Computed values

Crystal & Space group & Case & experiment & Method & Remark & Result \\
\hline
Cu2TiSe2Te & Imm2 & +1.5% biaxial strain in the (001) plane & - & mBJ & - & computed bandgap 0.57 eV \\
ilmenite-type LiTaO3 & R-3 & - & LiTaO3 (trigonal, R3c): refractive index 2.176 (at 633 nm) & HSE06+BSE & - & binding energy E$_b$ of the lowest-energy direct exciton 1.275 eV; excitation energy of the lowest-lying bright excitonic state 4.807 eV; index of refraction at 589 nm (excitons included) 2.092 \\
Dy2O3 & P-3m1 & (01-11) surface, ending in O over Dy, from the bulk band edges & - & r2SCAN & 4f levels left out & valence band maximum below the vacuum level 5.75 eV \\
Ni2NbSi & R-3m & - & - & r2SCAN & - & computed bandgap 0.00 eV \\